Computed values

## TaCo4Ir (#216)
r²SCAN results
theoretical band gap in the presence of spin-orbit coupling: 0.00 eV

## La3Ga8 (#71)
r²SCAN results
magnetization M: 0.00 μ_B/atom

## Ni2Ga3 (#164)
r²SCAN results
formation enthalpy: -0.43 eV/atom

## cubic Nb3Sn(100) on top of orthorhombic ZrGe(110)
r2SCAN+rVV10 results
interface separation energy: 3.39 J/m2
shortest interfacial contact distance: 2.56 Å
contact potential difference Φ(Nb3Sn) − Φ(ZrGe): -0.33 eV